Computed values

At the r2SCAN+rVV10 level, TlHoS2 (space group R-3m) (at 300 K) shows a lattice thermal conductivity (a) of 2.4 W/(m K), a lattice thermal conductivity (b) of 2.4 W/(m K) and a lattice thermal conductivity (c) of 1.4 W/(m K).
At the r2SCAN with HSE06 band edges level, a Sr vacancy defect in SrCa5O6 (space group C2/m) (in the growth that favours it most) shows a formation energy with Fermi level at valence band top (charge +2) of 3.64 eV, a formation energy with Fermi level at valence band top (charge +1) of 3.73 eV, a formation energy with Fermi level at valence band top (charge -1) of 4.12 eV and a formation energy with Fermi level at valence band top (charge -2) of 5.50 eV.